| compound | space group | method | result |
|---|---|---|---|
| Au2SnSTe2 | P3m1 | PET-MAD-S 1.6 (machine-learned potential) | volume of the conventional unit cell (6 atoms) 144.8 Å³ |
| TiSe2 | R3m | r2SCAN+D3(BJ) | volume of the conventional unit cell (hexagonal axes) 198.2 Å³; number of formula units Z 3 |
| rhombohedral barium stannate (BaSnO₃) | R3̄ | BLYP+D3 | volume of the conventional unit cell (hexagonal axes) 519.8 Å³; number of atoms in the cell 30 |
| marcasite-type ruthenium dinitride | - | MACE-MPA-0 (machine-learned potential) | volume of the conventional unit cell (6 atoms) 56.35 Å³ |